Computed values

Formula, Symmetry, Case, Functional, Result
C21H19N3O4, #1, -, r²SCAN+rVV10 shifted to the HSE06 gap, refractive index at 589 nm (at 32° from c) 1.62; refractive index at 589 nm (at 32° from a) 1.86; refractive index at 589 nm (at 43° from b) 2.03
SrCa2Ni2, #15, -, DFT-r2SCAN, net moment 0.1 μB per atom
Cu6PaO8Cl, #225, -, DFT-HSE06, calculated least direct gap 3.31 eV; calculated band gap with spin-orbit coupling 3.09 eV
NbMnPd6, #123, -, DFT-r2SCAN, magnetisation 0.45 T; spin polarisation at Fermi level 18 %
wurtzite aluminum nitride, #186, Be on the Al site adjacent to Sc on the Al site (Be_Al–Sc_Al), PBE0, transition level above valence band (+1/0) 0.42 eV; transition level above valence band (0/-1) 1.37 eV
Ca4Ta6O19, #197, -, DFT-r2SCAN, energy above hull 117 meV/atom; cohesive energy 6.98 eV/atom; density 6.49 g/cm³; formation energy with spin-orbit coupling -3.185 eV/atom
Ga3BP3Sb, Amm2, -, DFT-HSE06, lowest optical phonon at the zone centre (negative if imaginary) 81.97 cm⁻¹
Fe3OF5, #4, -, r²SCAN+U, energy above hull 44 meV/atom; density 4.35 g/cm³
SrMgIn2O5, #187, -, DFT-r2SCAN, density 5.97 g/cm³; energy above competing phases 195 meV/atom; cohesive energy 4.71 eV/atom
AuGaSeS, #5, -, r²SCAN+D3(BJ), mean electron mass 0.65 electron masses
CsKMgF4, I4mm, -, r²SCAN shifted to the HSE06 gap, refractive index at long wavelengths 1.46; electronic permittivity 2.12; refractive index at 589 nm 1.46; birefringence at long wavelengths 0.004; birefringence at 589 nm 0.004; Abbe number 94
La3ZnGa2, #164, -, DFT-r2SCAN, states at the Fermi level 0.84 per eV per atom
ScRh6Ir, #225, -, DFT-r2SCAN, elastic constant (C11) 396 GPa; elastic constant (C12) 189 GPa; elastic constant (C44) 180 GPa
CsKAgI3, #11, -, r²SCAN+rVV10, energy of formation -1.2 eV per atom
antiperovskite Ca3BiN, Pm-3m, -, DFT-r2SCAN, band gap's slope at 300 K (by thermal expansion) 0.06 meV/K; band gap's zero point shift (by thermal expansion) 9 meV; band gap's shift at 300 K (by thermal expansion) 21 meV
MnPd2Pb, #225, +2.4% (001) biaxial strain, TM, net moment 1.1 μB per atom